First-principles data

Calculations on Na<sub>4</sub>MnNp<sub>3</sub>Se<sub>8</sub> (R-3m) with r²SCAN+rVV10 yield a total magnetic moment of 0.00 μB per formula unit. With DFT (r2SCAN), we obtain for ZrNbMn<sub>2</sub>FeZn (C2/m) a magnetic moment per formula unit of 0.00 μB. Calculations on CrFe<sub>3</sub> (Pm-3n) with DFT (r2SCAN) (remark: doubtful) yield a net moment of 5.59 μB per formula unit. With DFT (r2SCAN), we obtain for CoNi<sub>4</sub>BiSb<sub>4</sub> (Cmcm) a total spin moment per formula unit of 0.00 μB. With MS-PBEl, we obtain for V4Fe5Ga (P4/mmm) (remark: other calculations of this phase find no net moment) a magnetic moment of 2.43 μB per formula unit. With DFT (r2SCAN), we obtain for Ta4Cr3 (P6/mmm) a total magnetic moment of 0.24 μB per formula unit. Calculations on RbBiO<sub>3</sub> (Pm-3m) with DFT (r2SCAN) yield a magnetic moment per formula unit of 0.00 μB. Calculations on MgCdCu<sub>2</sub>O<sub>4</sub> (Pm) with DFT-PBEsol (remark: another spin order may be lower) yield a magnetic moment per formula unit of 1.59 μB. With DFT (r2SCAN), we obtain for CsCuSe<sub>2</sub> (Pmmm) a total spin moment of 0.00 μB/formula unit. Calculations on MgZnGe (F-43m) with DFT (r2SCAN) yield a total magnetic moment of 0.00 μB per formula unit. Calculations on monoclinic KFe(SO<sub>4</sub>)F with r²SCAN+U yield a total magnetic moment of 0.00 μB/formula unit. Calculations on MoCo2 (Fd-3m) with DFT (LDA) yield a magnetic moment of 0.00 μB per formula unit. Calculations on Mo<sub>2</sub>Co<sub>5</sub>Rh (Amm2) with HSE03 (remark: other calculations of this phase find no net moment) yield a magnetic moment of 6.45 μB/formula unit. With DFT (r2SCAN), we obtain for V<sub>4</sub>HgO<sub>10</sub> (C2/m) a total magnetic moment of 0.99 μB per formula unit. Calculations on HfTiNb<sub>2</sub>O<sub>8</sub> (I-42m) with DFT (LDA) (remark: another spin order may be lower) yield a net magnetic moment per formula unit of 0.64 μB. Calculations on Sc2MgO (P63/mmc) with r²SCAN+rVV10 yield a magnetic moment per formula unit of 0.00 μB.